r²SCAN+U run on Ti14Sr17O45 [Pmm2] finished: density ρ = 4.85 g/cc, ΔE vs. competing phases = 39 meV/atom
DFT (PBEsol) run on GaMn2ZrHf3Sb2 [Amm2] (remark: not the ground state) finished: density ρ = 9.777 g/cc, average nearest-neighbor distance ⟨dNN⟩ = 2.723 angstrom, cell length a = 3.756 angstrom, unit-cell parameter b = 12.73 angstrom, c lattice constant = 7.460 angstrom, average distance between Zr and its 11 nearest neighbours = 3.105 angstrom
r²SCAN+rVV10 run on a-Ge–Sb–Te (29 at.% Ge, 20 at.% Sb and 51 at.% Te) (remark: a learned potential made the glass) finished: density ρ = 5.657 g/cc, Young modulus = 24.799 GPa, average coordination number Z = 2.836, average bond length d_avg = 2.770 angstrom, E_form = 0.048 eV/atom
DFT (r2SCAN) run on Cs2Al2Se3S [Pm] finished: density ρ = 3.247 g/cc, average nearest-neighbor distance ⟨dNN⟩ = 2.647 angstrom, cell length a = 7.511 angstrom, unit-cell parameter b = 6.035 angstrom, c lattice constant = 7.577 angstrom, conventional unit cell angle β = 118.8 °